Calculated properties

[the RPA on formation and cohesion (on r²SCAN's orbitals)] S (R3̄): cohesive energy by the RPA = 2.69 eV per atom, formation energy by the RPA = 0.04 eV per atom [observed: S (Fddd): cohesive energy = 279 kJ/mol (atomization enthalpy at 298 K); S (monoclinic β, P21/c): formation enthalpy = 0.3 kJ/mol (relative to rhombic sulfur)]